Simulation summary

Within PBE+SOC, ordered CuBr₀.₇₅Cl₀.₂₅ in P4̄3m, No. 215 (remark: doubtful: it includes the strain energy of another functional's geometry) is found to have a ΔE_mix vs. F4̄3m CuBr and F4̄3m CuCl of 2.356 meV atom⁻¹.
Within DFT (r2SCAN), ordered CuBr₀.₅Cl₀.₅ in P4̄m2, No. 115 (remark: doubtful: it includes the strain energy of another functional's geometry) is found to have a ΔE_mix vs. F4̄3m CuBr and F4̄3m CuCl of 3.361 meV atom⁻¹.